Crystal, Symmetry, Theory, Electron effective mass [m₀]
Hg₂GeSe₂S₂, P2₁, DFT (r2SCAN), 0.15